Within r2SCAN, LaSnSbSe6 (P312) is found to have a lowest optical phonon frequency at Γ (imaginary shown as negative) of 42.64 cm⁻¹. Sn2SiC (P3m1, #156) (uniaxial [0001] strain of +1%) was studied in PBEsol, where its lowest optical phonon frequency at Γ (imaginary shown as negative) equals 54.34 cm⁻¹. Within PET-MAD-S 1.6 (machine-learned potential), ZnGeSb (P-3m1, #164) is found to have a lowest optical phonon frequency at Γ (imaginary shown as negative) of 22.61 cm⁻¹. RaLi4Sb2 (R-3m, #166) was studied in PET-MAD-S 1.6 (machine-learned potential), where its lowest optical phonon frequency at Γ (imaginary shown as negative) equals 45.10 cm⁻¹. Ga2InBSb4 (Pm, #6) ((001) in-plane biaxial strain of +1%) was studied in PBEsol, where its lowest optical phonon frequency at Γ (imaginary shown as negative) equals 30.88 cm⁻¹. Within r2SCAN, AlIrTaLi (F-43m, #216) (at 12 GPa) is found to have a lowest optical phonon frequency at Γ (imaginary shown as negative) of 192.7 cm⁻¹, an average ε∞ of 18.38, an orientationally averaged refractive index in the long-wavelength limit of 4.287 and a birefringence Δn (ne − no) of 0.000. Within PET-OMat-S (machine-learned potential), Al6WTi (C2/m, #12) is found to have a lowest optical phonon frequency at Γ (imaginary shown as negative) of 147.9 cm⁻¹. Within PBEsol, Al2Zn4Ba2SiGe (Amm2, #38) is found to have a lowest optical phonon frequency at Γ (imaginary shown as negative) of 53.37 cm⁻¹.